Calculated properties

Compound, Symmetry, Theory, Remark, net magnetization [μ_B/atom]
RhSc4Mg3, P4/mmm, optB88-vdW, doubtful, 0.00